Computed values

Ag$_2$CdGeTe$_4$ in I$\bar{4}$; HSE06, with r2SCAN's spin-orbit correction; theoretical absorber energy bandgap (E$_g$) in the photodiode: 0.65 eV
N$_3$VZn$_2$ in Cmc2$_1$, wavelength: 405, thickness: 400, diameter: 20, bias: 0.8, gap: HSE06, bands: semilocal, electron mobility: 15; HSE06, without spin-orbit coupling (remark: with an input set by hand); theoretical absorber energy bandgap (E$_g$) in the photodiode: 2.35 eV
delta-I$_3$PbRb; HSE06, with r2SCAN's spin-orbit correction; theoretical absorber energy bandgap (E$_g$) in the photodiode: 2.42 eV
InSb$_3$Se$_6$ in R3m; HSE06, with r2SCAN's spin-orbit correction; theoretical absorber energy bandgap (E$_g$) in the photodiode: 0.43 eV